Calculated properties

| crystal | symmetry | system | theory | remark | result |
|---|---|---|---|---|---|
| Cl4KTl | No. 88 | CB electrons | HSE06 + spin-orbit coupling | - | Seebeck coefficient at 900 K (doping 1e+18 per cm³) -600 μV/K; Seebeck coefficient at 900 K (doping 1e+19 per cm³) -403 μV/K; Seebeck coefficient at 900 K (doping 1e+20 per cm³) -216 μV/K; Seebeck coefficient at 900 K (doping 1e+21 per cm³) -78 μV/K |
| C4RhSc3 | No. 12 | CB electrons | r2SCAN + spin-orbit coupling | The undoped crystal's own electrons and holes change the coefficient by 10 μV/K or more up to 10²¹ per cm³ at 300 K, up to 10²¹ at 600 K and up to 10²¹ at 900 K, and the second set's often at heavier doping and lower temperature too. Those values, of which some even have their sign reversed, hang on the overlap, and on giving electrons and holes the same relaxation time. r2SCAN can close a real gap | Seebeck coefficient at 900 K (doping 1e+18 per cm³) 20 μV/K; Seebeck coefficient at 900 K (doping 1e+19 per cm³) 20 μV/K; Seebeck coefficient at 900 K (doping 1e+20 per cm³) 18 μV/K; Seebeck coefficient at 900 K (doping 1e+21 per cm³) -1 μV/K |
| half-Heusler HoPtSb | - | CB electrons | r2SCAN + spin-orbit coupling | The undoped crystal's own electrons and holes change the coefficient by 10 μV/K or more up to 10¹⁸ per cm³ at 600 K and up to 10¹⁹ at 900 K, and the second set's often at heavier doping and lower temperature too. Those values hang on the gap, and on giving electrons and holes the same relaxation time. In the DFT code and without spin-orbit coupling, HSE06 gives these bands a gap of 0.74 eV | Seebeck coefficient at 900 K (doping 1e+18 per cm³) -3 μV/K; Seebeck coefficient at 900 K (doping 1e+19 per cm³) -174 μV/K; Seebeck coefficient at 900 K (doping 1e+20 per cm³) -286 μV/K; Seebeck coefficient at 900 K (doping 1e+21 per cm³) -165 μV/K |
| MgZnTe2 | P-4m2 | electrons | r2SCAN + spin-orbit coupling | - | Seebeck coefficient at 900 K (doping 1e+18 per cm³) -479 μV/K; Seebeck coefficient at 900 K (doping 1e+19 per cm³) -294 μV/K; Seebeck coefficient at 900 K (doping 1e+20 per cm³) -159 μV/K |
| pre-perovskite O3PbTi | No. 87 | mobile holes (h⁺) | r2SCAN + spin-orbit coupling | - | Seebeck coefficient at 900 K (doping 1e+18 per cm³) 782 μV/K; Seebeck coefficient at 900 K (doping 1e+19 per cm³) 584 μV/K; Seebeck coefficient at 900 K (doping 1e+20 per cm³) 389 μV/K; Seebeck coefficient at 900 K (doping 1e+21 per cm³) 208 μV/K |
| SrCaGaGeN | P21/m | holes | r2SCAN + spin-orbit coupling | The undoped crystal's own electrons and holes change the coefficient by 10 μV/K or more up to 10¹⁸ per cm³ at 300 K, up to 10¹⁹ at 600 K and up to 10²⁰ at 900 K, and the second set's often at heavier doping and lower temperature too. Those values hang on the gap, and on giving electrons and holes the same relaxation time. r2SCAN usually makes a gap too narrow. HSE06 gives these bands a gap of 0.49 eV | Seebeck coefficient at 900 K (doping 1e+18 per cm³) 106 μV/K; Seebeck coefficient at 900 K (doping 1e+19 per cm³) 126 μV/K; Seebeck coefficient at 900 K (doping 1e+20 per cm³) 166 μV/K; Seebeck coefficient at 900 K (doping 1e+21 per cm³) 55 μV/K |
| Li2Se3Sn | No. 9 | mobile holes (h⁺) | r2SCAN + spin-orbit coupling | - | Seebeck coefficient at 900 K (doping 1e+18 per cm³) 690 μV/K; Seebeck coefficient at 900 K (doping 1e+19 per cm³) 492 μV/K; Seebeck coefficient at 900 K (doping 1e+20 per cm³) 298 μV/K; Seebeck coefficient at 900 K (doping 1e+21 per cm³) 128 μV/K |
| chalcopyrite P2SnZn | No. 122 | CB electrons | r2SCAN + spin-orbit coupling | - | Seebeck coefficient at 900 K (doping 1e+18 per cm³) -604 μV/K; Seebeck coefficient at 900 K (doping 1e+19 per cm³) -417 μV/K; Seebeck coefficient at 900 K (doping 1e+20 per cm³) -265 μV/K; Seebeck coefficient at 900 K (doping 1e+21 per cm³) -135 μV/K |
| CeHf3O8 | No. 2 | mobile holes (h⁺) | HSE06 + spin-orbit coupling | - | Seebeck coefficient at 900 K (doping 1e+18 per cm³) 821 μV/K; Seebeck coefficient at 900 K (doping 1e+19 per cm³) 623 μV/K; Seebeck coefficient at 900 K (doping 1e+20 per cm³) 425 μV/K; Seebeck coefficient at 900 K (doping 1e+21 per cm³) 230 μV/K |
| Sn3SrTe4 | No. 123 | CB electrons | HSE06 + spin-orbit coupling | - | Seebeck coefficient at 900 K (doping 1e+18 per cm³) 22 μV/K; Seebeck coefficient at 900 K (doping 1e+19 per cm³) -248 μV/K; Seebeck coefficient at 900 K (doping 1e+20 per cm³) -201 μV/K; Seebeck coefficient at 900 K (doping 1e+21 per cm³) -124 μV/K |
| α-N4Si3 | - | CB electrons | r2SCAN + spin-orbit coupling | - | Seebeck coefficient at 900 K (doping 1e+18 per cm³) -693 μV/K; Seebeck coefficient at 900 K (doping 1e+19 per cm³) -495 μV/K; Seebeck coefficient at 900 K (doping 1e+20 per cm³) -301 μV/K; Seebeck coefficient at 900 K (doping 1e+21 per cm³) -137 μV/K |
| BiCuF2S | No. 63 | mobile holes (h⁺) | HSE06 + spin-orbit coupling | - | Seebeck coefficient at 900 K (doping 1e+18 per cm³) 731 μV/K; Seebeck coefficient at 900 K (doping 1e+19 per cm³) 534 μV/K; Seebeck coefficient at 900 K (doping 1e+20 per cm³) 342 μV/K; Seebeck coefficient at 900 K (doping 1e+21 per cm³) 186 μV/K |
| lithiowodginite (LiO8Ta3) | - | CB electrons | r2SCAN + spin-orbit coupling | - | Seebeck coefficient at 900 K (doping 1e+18 per cm³) -728 μV/K; Seebeck coefficient at 900 K (doping 1e+19 per cm³) -530 μV/K; Seebeck coefficient at 900 K (doping 1e+20 per cm³) -332 μV/K; Seebeck coefficient at 900 K (doping 1e+21 per cm³) -142 μV/K |
| O26Si4Sr3Ta6 | No. 189 | mobile holes (h⁺) | HSE06 + spin-orbit coupling | The holes are so heavy that they may hop rather than move in bands, which the calculation assumes | Seebeck coefficient at 900 K (doping 1e+18 per cm³) 834 μV/K; Seebeck coefficient at 900 K (doping 1e+19 per cm³) 636 μV/K; Seebeck coefficient at 900 K (doping 1e+20 per cm³) 438 μV/K; Seebeck coefficient at 900 K (doping 1e+21 per cm³) 238 μV/K |
| GaLaO5Sr2 | No. 69 | CB electrons | r2SCAN + spin-orbit coupling | - | Seebeck coefficient at 900 K (doping 1e+18 per cm³) -743 μV/K; Seebeck coefficient at 900 K (doping 1e+19 per cm³) -544 μV/K; Seebeck coefficient at 900 K (doping 1e+20 per cm³) -346 μV/K; Seebeck coefficient at 900 K (doping 1e+21 per cm³) -146 μV/K |
| O2Te | No. 43 | mobile holes (h⁺) | r2SCAN + spin-orbit coupling | - | Seebeck coefficient at 900 K (doping 1e+18 per cm³) 831 μV/K; Seebeck coefficient at 900 K (doping 1e+19 per cm³) 632 μV/K; Seebeck coefficient at 900 K (doping 1e+20 per cm³) 434 μV/K; Seebeck coefficient at 900 K (doping 1e+21 per cm³) 236 μV/K |
| Cs2P3 | No. 69 | mobile holes (h⁺) | HSE06 + spin-orbit coupling | - | Seebeck coefficient at 900 K (doping 1e+18 per cm³) 655 μV/K; Seebeck coefficient at 900 K (doping 1e+19 per cm³) 460 μV/K; Seebeck coefficient at 900 K (doping 1e+20 per cm³) 269 μV/K; Seebeck coefficient at 900 K (doping 1e+21 per cm³) 114 μV/K |
| Cu2SSe2Zr | No. 12 | CB electrons | HSE06 + spin-orbit coupling | - | Seebeck coefficient at 900 K (doping 1e+18 per cm³) -628 μV/K; Seebeck coefficient at 900 K (doping 1e+19 per cm³) -444 μV/K; Seebeck coefficient at 900 K (doping 1e+20 per cm³) -250 μV/K; Seebeck coefficient at 900 K (doping 1e+21 per cm³) -66 μV/K |
| CsCl-type AuCs | - | mobile holes (h⁺) | HSE06 + spin-orbit coupling | - | Seebeck coefficient at 900 K (doping 1e+18 per cm³) 422 μV/K; Seebeck coefficient at 900 K (doping 1e+19 per cm³) 233 μV/K; Seebeck coefficient at 900 K (doping 1e+20 per cm³) 89 μV/K |
| CsNa3P4O12·4H2O | No. 44 | mobile holes (h⁺) | r2SCAN + spin-orbit coupling | The holes are so heavy that they may hop rather than move in bands, which the calculation assumes | Seebeck coefficient at 900 K (doping 1e+18 per cm³) 819 μV/K; Seebeck coefficient at 900 K (doping 1e+19 per cm³) 620 μV/K; Seebeck coefficient at 900 K (doping 1e+20 per cm³) 422 μV/K; Seebeck coefficient at 900 K (doping 1e+21 per cm³) 222 μV/K |
| AgInSe2 | No. 33 | CB electrons | r2SCAN + spin-orbit coupling | The undoped crystal's own electrons and holes change the coefficient by 10 μV/K or more up to 10¹⁸ per cm³ at 900 K, and the second set's often at heavier doping and lower temperature too. Those values hang on the gap, and on giving electrons and holes the same relaxation time. r2SCAN usually makes a gap too narrow. HSE06 gives these bands a gap of 0.99 eV | Seebeck coefficient at 900 K (doping 1e+18 per cm³) -249 μV/K; Seebeck coefficient at 900 K (doping 1e+19 per cm³) -155 μV/K |
| La3O7Sb | No. 63 | mobile holes (h⁺) | HSE06 + spin-orbit coupling | - | Seebeck coefficient at 900 K (doping 1e+18 per cm³) 759 μV/K; Seebeck coefficient at 900 K (doping 1e+19 per cm³) 560 μV/K; Seebeck coefficient at 900 K (doping 1e+20 per cm³) 363 μV/K; Seebeck coefficient at 900 K (doping 1e+21 per cm³) 171 μV/K |
| S2Sr3Te | No. 164 | CB electrons | HSE06 + spin-orbit coupling | - | Seebeck coefficient at 900 K (doping 1e+18 per cm³) -632 μV/K; Seebeck coefficient at 900 K (doping 1e+19 per cm³) -435 μV/K; Seebeck coefficient at 900 K (doping 1e+20 per cm³) -242 μV/K; Seebeck coefficient at 900 K (doping 1e+21 per cm³) -82 μV/K |
| Mg4Nb2O9 | No. 165 | CB electrons | r2SCAN + spin-orbit coupling | - | Seebeck coefficient at 900 K (doping 1e+18 per cm³) -731 μV/K; Seebeck coefficient at 900 K (doping 1e+19 per cm³) -533 μV/K; Seebeck coefficient at 900 K (doping 1e+20 per cm³) -337 μV/K |
| Be2SeTe | No. 115 | mobile holes (h⁺) | r2SCAN + spin-orbit coupling | - | Seebeck coefficient at 900 K (doping 1e+18 per cm³) 602 μV/K; Seebeck coefficient at 900 K (doping 1e+19 per cm³) 407 μV/K; Seebeck coefficient at 900 K (doping 1e+20 per cm³) 231 μV/K; Seebeck coefficient at 900 K (doping 1e+21 per cm³) 103 μV/K |
| CaN4P2 | No. 9 | mobile holes (h⁺) | HSE06 + spin-orbit coupling | - | Seebeck coefficient at 900 K (doping 1e+18 per cm³) 743 μV/K; Seebeck coefficient at 900 K (doping 1e+19 per cm³) 545 μV/K; Seebeck coefficient at 900 K (doping 1e+20 per cm³) 347 μV/K; Seebeck coefficient at 900 K (doping 1e+21 per cm³) 150 μV/K |
| InO5SrTa | No. 15 | mobile holes (h⁺) | HSE06 + spin-orbit coupling | - | Seebeck coefficient at 900 K (doping 1e+18 per cm³) 792 μV/K; Seebeck coefficient at 900 K (doping 1e+19 per cm³) 593 μV/K; Seebeck coefficient at 900 K (doping 1e+20 per cm³) 395 μV/K; Seebeck coefficient at 900 K (doping 1e+21 per cm³) 198 μV/K |
| Sc2In4O9 | P-3c1 | electrons | r2SCAN + spin-orbit coupling | - | Seebeck coefficient at 900 K (doping 1e+18 per cm³) -495 μV/K; Seebeck coefficient at 900 K (doping 1e+19 per cm³) -300 μV/K; Seebeck coefficient at 900 K (doping 1e+20 per cm³) -127 μV/K |
| AsCoS | No. 29 | CB electrons | r2SCAN + spin-orbit coupling | The undoped crystal's own electrons and holes change the coefficient by 10 μV/K or more up to 10¹⁹ per cm³ at 900 K, and the second set's often at heavier doping and lower temperature too. Those values hang on the gap, and on giving electrons and holes the same relaxation time. r2SCAN usually makes a gap too narrow. HSE06 gives these bands a gap of 1.73 eV | Seebeck coefficient at 900 K (doping 1e+18 per cm³) -244 μV/K; Seebeck coefficient at 900 K (doping 1e+19 per cm³) -623 μV/K; Seebeck coefficient at 900 K (doping 1e+20 per cm³) -445 μV/K; Seebeck coefficient at 900 K (doping 1e+21 per cm³) -249 μV/K |
| Br3CaIn | No. 63 | CB electrons | HSE06 + spin-orbit coupling | - | Seebeck coefficient at 900 K (doping 1e+18 per cm³) -673 μV/K; Seebeck coefficient at 900 K (doping 1e+19 per cm³) -476 μV/K; Seebeck coefficient at 900 K (doping 1e+20 per cm³) -293 μV/K; Seebeck coefficient at 900 K (doping 1e+21 per cm³) -144 μV/K |
| Ca2O3Zn | No. 71 | mobile holes (h⁺) | r2SCAN + spin-orbit coupling | - | Seebeck coefficient at 900 K (doping 1e+18 per cm³) 874 μV/K; Seebeck coefficient at 900 K (doping 1e+19 per cm³) 676 μV/K; Seebeck coefficient at 900 K (doping 1e+20 per cm³) 477 μV/K; Seebeck coefficient at 900 K (doping 1e+21 per cm³) 279 μV/K |
| Al4O8Ti | No. 12 | CB electrons | HSE06 + spin-orbit coupling | - | Seebeck coefficient at 900 K (doping 1e+18 per cm³) -751 μV/K; Seebeck coefficient at 900 K (doping 1e+19 per cm³) -552 μV/K; Seebeck coefficient at 900 K (doping 1e+20 per cm³) -353 μV/K; Seebeck coefficient at 900 K (doping 1e+21 per cm³) -146 μV/K |